DFT results

formula; symmetry; method; result
CuSr6Ba23O30; P1, triclinic; PBE0; "unit-cell volume 1213 Å³; number of atoms in the cell 60"
Co8Pt; I4/mmm; EAM (force field); conventional cell volume (Z = 2) 205.9 Å³
Ba2Zr2Hf3O12; R-3; DFT-PBEsol; unit cell volume (hexagonal axes, 57 atoms) 787.7 Å³
MnPo; P4/nmm, tetragonal; r2SCAN+rVV10; "unit cell volume 122.5 Å³; number of formula units Z 2; volume per atom 30.63 Å³"
Pt2Mo-type Ni2V; Immm, orthorhombic; PET-OMat-S (machine-learned potential); "volume of the conventional unit cell 68.50 Å³; number of atoms in the cell 6; volume per atom 11.42 Å³"
NbSiC2; R3m; PET-OMAD-S (machine-learned potential); "unit cell volume (hexagonal axes) 146.2 Å³; number of atoms in the cell 12"
CCl3F3Ge; C2/m, monoclinic; r2SCAN+D3(BJ); "cell volume 693.1 Å³; number of atoms in the cell 32; volume per atom 21.66 Å³"
Ru3Ta4; P6/mmm, hexagonal; PET-OMat-S (machine-learned potential); cell volume V (7 atoms) 116.1 Å³
In5P4As; I-4m2; PBE+D4; "unit-cell volume 527.5 Å³; number of formula units Z 2"
GaCsSe2-mC64; C2/c, monoclinic; r2SCAN+rVV10; "cell volume (64 atoms) 2015 Å³; volume per atom 31.48 Å³"
Co3Ta3Ge2Si; P-6, hexagonal; PET-OMat-S (machine-learned potential); unit cell volume (9 atoms) 125.7 Å³
Zn3Mg2S4O; C2, monoclinic; r2SCANh; "volume of the conventional unit cell 369.8 Å³; number of atoms in the cell 20"
Mo2Pt2Se7Te; P3m1; GFN1-xTB (tight binding); "volume of the conventional unit cell (12 atoms) 229.5 Å³; volume per atom 19.12 Å³"
MoTa2CN2; Amm2, orthorhombic; AM05; "volume of the conventional unit cell (12 atoms) 133.6 Å³; volume per atom 11.14 Å³"
RhVSb; F-43m, cubic; DFT-PBEsol; cell volume V (Z = 4) 216.1 Å³
Rh2Cr2VTa7; Cm, monoclinic; DFT-r2SCAN; "conventional cell volume 380.7 Å³; number of atoms in the cell 24"